According to r2SCAN+U, Mg₂MnO₃ in P3̄m1, no. 164 has a bulk-to-shear modulus ratio of 1.55, a longitudinal sound velocity vL of 8.45 km/s, a S-wave velocity VS of 4.98 km/s, an average sound speed v_avg of 5.51 km/s, a θ_Debye of 766 K and a lower limit of lattice thermal conductivity of 2.2 W/(m K).
According to DFT (r2SCAN), MgTiNi₂Bi₂ in I4̄2d, no. 122 has a bulk-to-shear modulus ratio of 1.77, a longitudinal sound velocity vL of 4.44 km/s, a S-wave velocity VS of 2.52 km/s, an average sound speed v_avg of 2.80 km/s, a θ_Debye of 312 K and a lower limit of lattice thermal conductivity of 0.74 W/(m K).
At the DFT (r2SCAN) level, NbIr5Ga4 in P4/mmm (remark: metallic, and in good metals electrons carry most of the heat) shows a bulk-to-shear modulus ratio of 2.65, a longitudinal sound velocity vL of 4.97 km/s, a S-wave velocity VS of 2.49 km/s, an average sound speed v_avg of 2.80 km/s, a θ_Debye of 344 K and a lower limit of lattice thermal conductivity of 0.94 W/(m K).
According to r2SCAN+U, BaYFe₄O₇ in P2₁, no. 4 has a bulk-to-shear modulus ratio of 3.09, a longitudinal sound velocity vL of 5.70 km/s, a S-wave velocity VS of 2.71 km/s, an average sound speed v_avg of 3.05 km/s, a θ_Debye of 378 K and a lower limit of lattice thermal conductivity of 1.1 W/(m K).
According to r2SCAN+rVV10, La₄TeS₃ in P6₃/mmc, no. 194 (remark: metallic, and in good metals electrons carry most of the heat) has a bulk-to-shear modulus ratio of 1.98, a longitudinal sound velocity vL of 4.71 km/s, a S-wave velocity VS of 2.59 km/s, an average sound speed v_avg of 2.89 km/s, a θ_Debye of 286 K and a lower limit of lattice thermal conductivity of 0.61 W/(m K).
At the DFT (r2SCAN) level, W₂Mn₃Si in R3̄m, no. 166 (remark: metallic, and in good metals electrons carry most of the heat) shows a bulk-to-shear modulus ratio of 1.60, a longitudinal sound velocity vL of 6.16 km/s, a S-wave velocity VS of 3.60 km/s, an average sound speed v_avg of 3.99 km/s, a θ_Debye of 509 K and a lower limit of lattice thermal conductivity of 1.4 W/(m K).
At the DFT (r2SCAN) level, Ca₃CrN₃ in Cmcm, no. 63 shows a bulk-to-shear modulus ratio of 1.69, a longitudinal sound velocity vL of 7.13 km/s, a S-wave velocity VS of 4.10 km/s, an average sound speed v_avg of 4.55 km/s, a θ_Debye of 545 K and a lower limit of lattice thermal conductivity of 1.4 W/(m K).
At the DFT (r2SCAN) level, Zr₃IrCu₂ in Cmmm, no. 65 (remark: metallic, and in good metals electrons carry most of the heat) shows a bulk-to-shear modulus ratio of 3.58, a longitudinal sound velocity vL of 4.56 km/s, a S-wave velocity VS of 2.06 km/s, an average sound speed v_avg of 2.32 km/s, a θ_Debye of 266 K and a lower limit of lattice thermal conductivity of 0.72 W/(m K).
At the DFT (r2SCAN) level, Sr₃Zn₄Ga₂ in C2/m, no. 12 (remark: metallic, and in good metals electrons carry most of the heat) shows a bulk-to-shear modulus ratio of 1.82, a longitudinal sound velocity vL of 3.74 km/s, a S-wave velocity VS of 2.11 km/s, an average sound speed v_avg of 2.34 km/s, a θ_Debye of 239 K and a lower limit of lattice thermal conductivity of 0.52 W/(m K).
According to DFT (r2SCAN), YVGe₃ in P6₃/mmc, no. 194 (remark: metallic, and in good metals electrons carry most of the heat) has a bulk-to-shear modulus ratio of 1.73, a longitudinal sound velocity vL of 5.18 km/s, a S-wave velocity VS of 2.96 km/s, an average sound speed v_avg of 3.29 km/s, a θ_Debye of 370 K and a lower limit of lattice thermal conductivity of 0.88 W/(m K).
According to DFT (r2SCAN), MnNi₄Al₃ in R3̄m, no. 166 (remark: metallic, and in good metals electrons carry most of the heat) has a bulk-to-shear modulus ratio of 2.80, a longitudinal sound velocity vL of 6.22 km/s, a S-wave velocity VS of 3.06 km/s, an average sound speed v_avg of 3.44 km/s, a θ_Debye of 449 K and a lower limit of lattice thermal conductivity of 1.3 W/(m K).
At the DFT (r2SCAN) level, Ca₃Mg₄Si₄ in Immm, no. 71 (remark: metallic, and in good metals electrons carry most of the heat) shows a bulk-to-shear modulus ratio of 1.26, a longitudinal sound velocity vL of 7.08 km/s, a S-wave velocity VS of 4.40 km/s, an average sound speed v_avg of 4.85 km/s, a θ_Debye of 517 K and a lower limit of lattice thermal conductivity of 1.1 W/(m K).
At the r2SCAN+rVV10 level, Hg₃BeTe₄ in I4̄2m, no. 121 shows a bulk-to-shear modulus ratio of 2.66, a longitudinal sound velocity vL of 3.08 km/s, a S-wave velocity VS of 1.54 km/s, an average sound speed v_avg of 1.73 km/s, a θ_Debye of 164 K and a lower limit of lattice thermal conductivity of 0.35 W/(m K).
According to r2SCAN+rVV10, Fr₂PbI₂Cl₂ in I4/mmm, no. 139 has a bulk-to-shear modulus ratio of 2.80, a longitudinal sound velocity vL of 2.20 km/s, a S-wave velocity VS of 1.08 km/s, an average sound speed v_avg of 1.21 km/s, a θ_Debye of 102 K and a lower limit of lattice thermal conductivity of 0.19 W/(m K).
At the DFT (r2SCAN) level, TaNbNiPt in P4mm, no. 99 (remark: metallic, and in good metals electrons carry most of the heat) shows a bulk-to-shear modulus ratio of 2.85, a longitudinal sound velocity vL of 4.86 km/s, a S-wave velocity VS of 2.38 km/s, an average sound speed v_avg of 2.67 km/s, a θ_Debye of 318 K and a lower limit of lattice thermal conductivity of 0.86 W/(m K).
According to DFT (r2SCAN), Ti₄BBi₂ in I4/m, no. 87 (remark: metallic, and in good metals electrons carry most of the heat) has a bulk-to-shear modulus ratio of 1.64, a longitudinal sound velocity vL of 4.41 km/s, a S-wave velocity VS of 2.56 km/s, an average sound speed v_avg of 2.84 km/s, a θ_Debye of 319 K and a lower limit of lattice thermal conductivity of 0.76 W/(m K).
According to DFT (r2SCAN), BaZn₄Ge₃ in P4/mmm, no. 123 (remark: metallic, and in good metals electrons carry most of the heat) has a bulk-to-shear modulus ratio of 1.69, a longitudinal sound velocity vL of 4.26 km/s, a S-wave velocity VS of 2.45 km/s, an average sound speed v_avg of 2.72 km/s, a θ_Debye of 298 K and a lower limit of lattice thermal conductivity of 0.69 W/(m K).
According to r2SCAN+rVV10, Rb₂NaNbS₄ in P1̄, no. 2 has a bulk-to-shear modulus ratio of 1.94, a longitudinal sound velocity vL of 3.44 km/s, a S-wave velocity VS of 1.90 km/s, an average sound speed v_avg of 2.12 km/s, a θ_Debye of 205 K and a lower limit of lattice thermal conductivity of 0.42 W/(m K).
At the DFT (r2SCAN) level, ScAu₈Zn₄ in I4/mmm, no. 139 (remark: metallic, and in good metals electrons carry most of the heat) shows a bulk-to-shear modulus ratio of 3.91, a longitudinal sound velocity vL of 3.15 km/s, a S-wave velocity VS of 1.38 km/s, an average sound speed v_avg of 1.55 km/s, a θ_Debye of 179 K and a lower limit of lattice thermal conductivity of 0.49 W/(m K).
At the DFT (r2SCAN) level, RbSb(SO₄)F₂ in Pna2₁, no. 33 shows a bulk-to-shear modulus ratio of 2.74, a longitudinal sound velocity vL of 3.27 km/s, a S-wave velocity VS of 1.62 km/s, an average sound speed v_avg of 1.82 km/s, a θ_Debye of 214 K and a lower limit of lattice thermal conductivity of 0.57 W/(m K).
According to r2SCAN+U, Zn2Mn3O8 in P63mc has a bulk-to-shear modulus ratio of 2.44, a longitudinal sound velocity vL of 7.02 km/s, a S-wave velocity VS of 3.62 km/s, an average sound speed v_avg of 4.05 km/s, a θ_Debye of 556 K and a lower limit of lattice thermal conductivity of 1.7 W/(m K).
According to DFT (r2SCAN), CuAuF6 in R-3 has a bulk-to-shear modulus ratio of 1.07, a longitudinal sound velocity vL of 3.10 km/s, a S-wave velocity VS of 2.00 km/s, an average sound speed v_avg of 2.20 km/s, a θ_Debye of 278 K and a lower limit of lattice thermal conductivity of 0.71 W/(m K).
According to DFT (r2SCAN), Nb₂V₃Ru in R3̄m, no. 166 (remark: metallic, and in good metals electrons carry most of the heat) has a bulk-to-shear modulus ratio of 2.74, a longitudinal sound velocity vL of 6.39 km/s, a S-wave velocity VS of 3.17 km/s, an average sound speed v_avg of 3.55 km/s, a θ_Debye of 427 K and a lower limit of lattice thermal conductivity of 1.2 W/(m K).
At the DFT (r2SCAN) level, Y₅PdS₄ in C2/m, no. 12 (remark: metallic, and in good metals electrons carry most of the heat) shows a bulk-to-shear modulus ratio of 1.80, a longitudinal sound velocity vL of 5.42 km/s, a S-wave velocity VS of 3.06 km/s, an average sound speed v_avg of 3.40 km/s, a θ_Debye of 363 K and a lower limit of lattice thermal conductivity of 0.82 W/(m K).